Computed values

Q: What does r2SCAN with HSE06 band edges give for nitrogen replacing selenium (N$_{\mathrm{Se}}$) in AlCu$_2$BSe$_4$ (#82)?
A: The (−1/0) defect level above the top of the valence band is 0.10 eV and the (−1/0) defect level below the bottom of the conduction band is 2.54 eV.

Q: What does r2SCAN with HSE06 band edges give for Zn vacancy in orthorhombic ZnSiN2 (Pna21) (remark: further charges may be stable)?
A: The (−2/−1) defect level above the top of the valence band is 1.79 eV and the (−2/−1) defect level below the bottom of the conduction band is 3.07 eV.

Q: What does r2SCAN give for W on Nb's site in amorphous Nb2O5 (mean over sites) (remark: the same calculation in HSE06 failed its lab check; a learned potential made the glass)?
A: The (0/+1) defect level above the top of the valence band is 3.05 eV, the (−1/0) defect level above the top of the valence band is 3.13 eV and the (−1/+1) defect level above the top of the valence band is 3.08 eV.

Q: What does HSE06 give for fluorine replacing oxygen neighboring hydrogen at an interstitial site (F$_{\mathrm{O}}$–H$_{\mathrm{i}}$) in α-aluminum oxide (#167)?
A: The (0/+2) defect level above the top of the valence band is 4.93 eV, the (0/+2) defect level below the bottom of the conduction band is 3.18 eV, the (−2/0) defect level above the top of the valence band is 7.73 eV and the (−2/0) defect level below the bottom of the conduction band is 0.38 eV.

Q: What does HSE06 give for zirconium replacing lanthanum neighboring the lanthanum vacancy (Zr$_{\mathrm{La}}$–V$_{\mathrm{La}}$) in hexagonal lanthana (#164) (remark: the host may rearrange around Zr_La–v_La(+1); the host may rearrange around Zr_La–v_La(0))?
A: The (0/+1) defect level above the top of the valence band is 0.79 eV and the (0/+1) defect level below the bottom of the conduction band is 4.52 eV.

Task: estimate the r2SCAN with HSE06 band edges result for the oxygen self-interstitial (O$_{\mathrm{i}}$) in Sr$_2$NO$_6$H$_3$ (#189).
Answer: (0/+1) defect level above the top of the valence band 1.06 eV, (0/+1) defect level below the bottom of the conduction band 3.68 eV, (−2/0) defect level above the top of the valence band 3.46 eV and (−2/0) defect level below the bottom of the conduction band 1.29 eV

Task: estimate the r2SCAN with HSE06 band edges result for F on O's site in Sr2PO3N (Pnma) (site 4c at 0.5 0.25 0.57).
Answer: (−1/+1) defect level above the top of the valence band 3.15 eV and (−1/+1) defect level below the bottom of the conduction band 2.10 eV

Q: What does r2SCAN with HSE06 band edges give for the gold vacancy (V$_{\mathrm{Au}}$) in Au$_2$BaO$_4$ (#88)?
A: The (−3/−2) defect level above the top of the valence band is 2.32 eV and the (−3/−2) defect level below the bottom of the conduction band is 0.78 eV.